DFT results

We ran r2SCAN meta-GGA on Yb2(C2O4)(HPO3)2·4H2O (space group P-1) and found that its Pugh's ductility index (B/G) is 1.90, its longitudinal sound velocity is 4.86 km s⁻¹, its vt is 2.70 km s⁻¹, its average elastic wave velocity vm is 3.01 km s⁻¹, its Debye temperature θD is 415 K and its theoretical minimum κL is 1.2 W/(m·K).
When Ta4Co2N (space group Fd-3m) is calculated with r2SCAN meta-GGA (remark: metallic, and in good metals electrons carry most of the heat), the Pugh's ductility index (B/G) is 2.16, the longitudinal sound velocity is 5.35 km s⁻¹, the vt is 2.86 km s⁻¹, the average elastic wave velocity vm is 3.19 km s⁻¹, the Debye temperature θD is 397 K and the theoretical minimum κL is 1.1 W/(m·K).
We ran r2SCAN+rVV10 on Hg3ZnS4 (space group P-43m) and found that its Pugh's ductility index (B/G) is 3.94, its longitudinal sound velocity is 3.58 km s⁻¹, its vt is 1.56 km s⁻¹, its average elastic wave velocity vm is 1.76 km s⁻¹, its Debye temperature θD is 182 K and its theoretical minimum κL is 0.45 W/(m·K).
We ran r2SCAN meta-GGA on MnGa (space group R-3m) (remark: metallic, and in good metals electrons carry most of the heat) and found that its Pugh's ductility index (B/G) is 1.50, its longitudinal sound velocity is 4.69 km s⁻¹, its vt is 2.78 km s⁻¹, its average elastic wave velocity vm is 3.08 km s⁻¹, its Debye temperature θD is 376 K and its theoretical minimum κL is 0.96 W/(m·K).